DFT results

YIr contact to AlP (001) by r2SCAN with HSE06 band edges (remark: this method failed its lab check) → Schottky barrier to the conduction band 0.37 eV, Schottky barrier to the valence band 1.88 eV
Pt9ZnAl2 (space group P4/mmm) by r²SCAN → distance between the nearest platinum and aluminum atoms 2.71 Å, shortest Pt–Pt distance 2.74 Å, distance between the nearest platinum and zinc atoms 2.75 Å
Zr$_4$Hf$_2$SiBr$_{12}$ (space group P-1, triclinic) by r2SCAN+rVV10 → net spin moment 0.00 μ_B/atom
CaLu2O4 (space group Pnma) by r²SCAN → high-frequency dielectric constant 4.00, ionic part of the relative permittivity 25.6, optical refractive index 2.00, refractive index anisotropy (Δn) 0.061, R (below E$_g$) 0.111, electronic dipole polarizability 11.0 Å³ per formula unit
SnZr$_4$C$_2$P (space group P-6m2, hexagonal) by r²SCAN → absorption cross section per particle volume (C$_{abs}$/V) for a small sphere immersed in water, 400 to 700 nm 16 μm²/μm³, absorption cross section per particle volume (C$_{abs}$/V) for a small sphere immersed in water, 700 to 1350 nm 3.9 μm²/μm³
AlN (11-20) covered by Os (10-11) by r2SCAN+rVV10 → shortest interatomic distance across the interface 2.08 Å, interface dipole Δ 1.11 eV
ordered Ba$_{0.25}$Sr$_{0.25}$Ca$_{0.5}$O$_2$ (space group C2/m, monoclinic) by SevenNet-l3i5 (machine-learned potential) (remark: doubtful: it relaxed to a cell whose proportions differ from the given one's by over 8%) → G$_H$ 25.93 GPa, modulus of elasticity (Hill average) 69.19 GPa, ω$_{max}$(Γ) of the simulation cell 902.5 1/cm, ν$_H$ 0.334, longitudinal wave velocity of the polycrystalline aggregate 5.088 km s⁻¹, transverse acoustic velocity v$_T$ in polycrystalline form 2.539 km s⁻¹
CaYAlO$_4$ (calcium yttrium aluminate) (space group I4mm, tetragonal) by r²SCAN (remark: signs depend on the cell's orientation) → d33 coefficient for second-harmonic generation 2.60 pm/V, d31 coefficient for second-harmonic generation -1.35 pm/V